When Ti2NbFe (space group P4/mmm) is calculated with r2SCAN, the ε″ (interband, 3 eV) is 24 and the ε″ (interband, 5 eV) is 10.

When NbPo₂ (space group R3m) is calculated with r²SCAN+rVV10, the ε″ (interband, 0.5 eV) is 7.3, the ε″ (interband, 0.75 eV) is 12, the ε″ (interband, 1 eV) is 10, the ε″ (interband, 1.25 eV) is 8.0, the ε″ (interband, 1.5 eV) is 8.3 and the ε″ (interband, 2 eV) is 8.0.

We ran r2SCAN on V₄Ru₅Ge (space group P4/mmm) and found that its ε″ (interband, 3 eV) is 31 and its ε″ (interband, 5 eV) is 12.

We ran r2SCAN on Zn₅Ga₃ (space group I4̄m2) and found that its ε″ (interband, 3 eV) is 7.9 and its ε″ (interband, 5 eV) is 1.3.

We ran r2SCAN on SrRh₆Sb₄ (space group P6̄m2) and found that its ε″ (interband, 0.5 eV) is 35, its ε″ (interband, 0.75 eV) is 29, its ε″ (interband, 1 eV) is 23, its ε″ (interband, 1.25 eV) is 25, its ε″ (interband, 1.5 eV) is 24 and its ε″ (interband, 2 eV) is 21.

We ran r2SCAN on Ca₂Ir₃Ga₅ (space group Ibam) and found that its ε″ (interband, 0.5 eV) is 67, its ε″ (interband, 0.75 eV) is 41, its ε″ (interband, 1 eV) is 22, its ε″ (interband, 1.25 eV) is 15, its ε″ (interband, 1.5 eV) is 15 and its ε″ (interband, 2 eV) is 16.

When Mg9InBi2 (space group P4/mmm) is calculated with r2SCAN, the ε″ (interband, 3 eV) is 10 and the ε″ (interband, 5 eV) is 2.3.

We ran r2SCAN on LaTi2Pt2 (space group I4/mmm) and found that its ε″ (interband, 0.5 eV) is 31, its ε″ (interband, 0.75 eV) is 28, its ε″ (interband, 1 eV) is 29, its ε″ (interband, 1.25 eV) is 23, its ε″ (interband, 1.5 eV) is 23 and its ε″ (interband, 2 eV) is 20.